According to r2SCAN+rVV10, SnZn3K2As4 (Cm, No. 8) has a K 3p orbital occupancy per atom of 6.0, an occupied K 3p band center relative to the Fermi level of -14.73 eV, a Zn 3d orbital occupancy per atom of 10, an occupied Zn 3d band center relative to the Fermi level of -7.23 eV, a Sn 5s orbital occupancy per atom of 1.3 and an occupied Sn 5s band center relative to the Fermi level of -8.39 eV. According to r²SCAN, ThTc2Si2 (I4/mmm) has a Th 6d orbital occupancy per atom of 2.7, an occupied Th 6d band center relative to the Fermi level of -2.76 eV, a Th 5f orbital occupancy per atom of 0.5, an occupied Th 5f band center relative to the Fermi level of -1.75 eV, a Tc 4d orbital occupancy per atom of 6.3 and an occupied Tc 4d band center relative to the Fermi level of -2.04 eV. At the r²SCAN level, AlZrSc (I4mm, No. 107) shows a Sc 3d orbital occupancy per atom of 1.8, an occupied Sc 3d band center relative to the Fermi level of -1.29 eV, a Zr 4d orbital occupancy per atom of 3.2, an occupied Zr 4d band center relative to the Fermi level of -1.48 eV, an Al 3p orbital occupancy per atom of 2.4 and an occupied Al 3p band center relative to the Fermi level of -2.55 eV. At the r²SCAN level, AgCdAsO4 (Fdd2) shows an As 4p orbital occupancy per atom of 1.2, an occupied As 4p band center relative to the valence band maximum of -5.57 eV, an O 2p orbital occupancy per atom of 5.1 and an occupied O 2p band center relative to the valence band maximum of -3.54 eV. According to r²SCAN, Ba2Cu6P3 (P-62m) has a Ba 5p orbital occupancy per atom of 6.0, an occupied Ba 5p band center relative to the Fermi level of -13.91 eV, a Cu 3d orbital occupancy per atom of 9.8, an occupied Cu 3d band center relative to the Fermi level of -3.15 eV, a P 3p orbital occupancy per atom of 4.5 and an occupied P 3p band center relative to the Fermi level of -3.36 eV. At the r²SCAN level, Sn4CuRh3Ca2 (P-4m2, No. 115) shows a Rh 4d orbital occupancy per atom of 8.6, an occupied Rh 4d band center relative to the Fermi level of -2.38 eV, a Cu 3d orbital occupancy per atom of 9.8, an occupied Cu 3d band center relative to the Fermi level of -3.29 eV, a Sn 5s orbital occupancy per atom of 1.5 and an occupied Sn 5s band center relative to the Fermi level of -7.86 eV. According to r²SCAN, Ga12IrSc4 (Im-3m, No. 229) has a Ga 4p orbital occupancy per atom of 2.2 and an occupied Ga 4p band center relative to the Fermi level of -3.78 eV. At the r2SCAN+U level, Ti3Am3MnNaO12 (P1, No. 1) shows a Mn 3d orbital occupancy per atom of 5.1, an occupied Mn 3d band center relative to the valence band maximum of -2.75 eV, an Am 6d orbital occupancy per atom of 1.1, an occupied Am 6d band center relative to the valence band maximum of -4.87 eV, an Am 5f orbital occupancy per atom of 6.2 and an occupied Am 5f band center relative to the valence band maximum of -0.96 eV. At the r²SCAN level, ZnY5Si2 (I4/mcm, No. 140) shows an Y 4d orbital occupancy per atom of 2.1, an occupied Y 4d band center relative to the Fermi level of -1.58 eV, a Zn 3d orbital occupancy per atom of 9.9, an occupied Zn 3d band center relative to the Fermi level of -6.81 eV, a Si 3p orbital occupancy per atom of 3.1 and an occupied Si 3p band center relative to the Fermi level of -2.51 eV. According to r²SCAN, Zn4CuPdLa2 (Amm2, No. 38) has a La 5d orbital occupancy per atom of 2.8, an occupied La 5d band center relative to the Fermi level of -2.39 eV, a La 4f orbital occupancy per atom of 0.2, an occupied La 4f band center relative to the Fermi level of -1.66 eV, a Pd 4d orbital occupancy per atom of 9.4 and an occupied Pd 4d band center relative to the Fermi level of -3.54 eV. According to r2SCAN+U, UCa2Rb3O6 (C2/m, No. 12) has a Rb 4p orbital occupancy per atom of 5.9, an occupied Rb 4p band center relative to the valence band maximum of -11.45 eV, a U 6d orbital occupancy per atom of 1.7, an occupied U 6d band center relative to the valence band maximum of -3.58 eV, a U 5f orbital occupancy per atom of 2.6 and an occupied U 5f band center relative to the valence band maximum of -1.46 eV. At the r²SCAN level, Rh4NiCr3 (I4/mmm, No. 139) shows a Cr 3d orbital occupancy per atom of 4.9, an occupied Cr 3d band center relative to the Fermi level of -2.07 eV, a Ni 3d orbital occupancy per atom of 8.7, an occupied Ni 3d band center relative to the Fermi level of -2.09 eV, a Rh 4d orbital occupancy per atom of 8.3 and an occupied Rh 4d band center relative to the Fermi level of -2.94 eV.